First-principles data

DFT (r2SCAN) predicts that hexagonal Hf₆ZnSb₂ (P6̄2m, #189) has a ΔE_hull of 0.0 meV atom⁻¹, a cohesive energy per atom of 5.45 eV/atom, a density of states at the Fermi level of 0.38 per eV per atom, a bare Sommerfeld coefficient of 8.01 mJ/(mol K²), a volumetric mass density of 12.12 g/cm³ and a formation energy E_f calculated with spin–orbit coupling (SOC) of -0.478 eV/atom.

PBEsol+DMFT predicts that tetragonal Fe₂WCSn (P4/mmm, #123) has a Sommerfeld coefficient γ of 110.95 mJ/(mol K²).

r²SCAN+rVV10 gives rhombohedral K₄Y₃SbSe₈ (R3̄m, #166) a 50 K vibrational entropy of 77 J/(mol K), a 100 K vibrational entropy of 238 J/(mol K), a 200 K vibrational entropy of 475 J/(mol K), a 298 K vibrational entropy of 626 J/(mol K), a 600 K vibrational entropy of 899 J/(mol K) and a 1000 K vibrational entropy of 1102 J/(mol K).

DFT (r2SCAN) predicts that tetragonal TiRuRh₆ (P4/mmm, #123) has a ΔE_hull of 50 meV atom⁻¹, a cohesive energy per atom of 5.75 eV/atom, a density of states at the Fermi level of 0.82 per eV per atom, a bare Sommerfeld coefficient of 15.44 mJ/(mol K²) and a volumetric mass density of 11.47 g/cm³.

r²SCAN+DMFT at 600 K with a fixed double counting gives orthorhombic V₉Fe₄B₂ (Cmmm, #65) (double counting: fixed, bands: r2scan, kelvin: 600) an electronic heat capacity coefficient by DMFT of 78 mJ/(mol K²).

DFT (r2SCAN) predicts that tetragonal LaY₂Pd₉ (P4/mmm, #123) has a ΔE_hull of 2 meV atom⁻¹, a cohesive energy per atom of 4.95 eV/atom, a density of states at the Fermi level of 0.26 per eV per atom, a bare Sommerfeld coefficient of 7.3 mJ/(mol K²) and a volumetric mass density of 10.01 g/cm³.

DFT (r2SCAN) predicts that Ta2Al (I41/amd) has a ΔE_hull of 81 meV atom⁻¹, a cohesive energy per atom of 6.72 eV/atom, a density of states at the Fermi level of 0.32 per eV per atom, a bare Sommerfeld coefficient of 2.22 mJ/(mol K²), a volumetric mass density of 12.57 g/cm³ and a formation energy E_f calculated with spin–orbit coupling (SOC) of -0.226 eV/atom. Experimentally, Ta2Al (P42/mnm) has a density of 12.774 g/cm³ (X-ray) and a formation enthalpy of -34.2 kJ/mol, or -0.118 eV/atom (298 K, Knudsen effusion mass spectrometry).

r²SCAN+U gives monoclinic MgTiW(PO₄)₃ (Cc, #9) a heat capacity at 50 K and constant volume of 41 J/(mol K), a heat capacity at 100 K and constant volume of 117 J/(mol K), a heat capacity at 200 K and constant volume of 227 J/(mol K), a heat capacity at 298 K and constant volume of 293 J/(mol K), a heat capacity at 600 K and constant volume of 389 J/(mol K) and a heat capacity at 1000 K and constant volume of 423 J/(mol K).

PBEsol+DMFT predicts that tetragonal Ru₂AuAl₃ (P4/mmm, #123) has a Sommerfeld coefficient γ of 3.390 mJ/(mol K²).

PBEsol+DMFT predicts that TiIr2In (P4/mmm) (on the lattice of ScIr2In) has a Sommerfeld coefficient γ of 6.464 mJ/(mol K²).

DFT (r2SCAN) predicts that tetragonal PdZn₃ (I4/mmm, #139) has a ΔE_hull of 0.0 meV atom⁻¹, a cohesive energy per atom of 2.50 eV/atom, a density of states at the Fermi level of 0.20 per eV per atom, a bare Sommerfeld coefficient of 1.92 mJ/(mol K²) and a volumetric mass density of 9.05 g/cm³.

r²SCAN+rVV10 gives amorphous B58Ge18Si18Zn6 oxide (remark: a learned potential made the glass; the cells have voids) a vibrational entropy at 300 K of 1.85 k_B per atom and a vibrational zero-point energy of 112 meV atom⁻¹.